AuCu3-type Pd₃La, La 3d core level, reference: fcc lanthanum, in space group 225 | r2SCAN | binding energy shift: 0.39 eV | initial state part of the shift: -1.43 eV | screening part of the shift: 1.81 eV
VZrF₆ (Fm-3m), F 1s core level, reference: LiF, in space group 225 | r2SCAN | binding energy shift: 5.00 eV | initial state part of the shift: 6.00 eV | screening part of the shift: -0.99 eV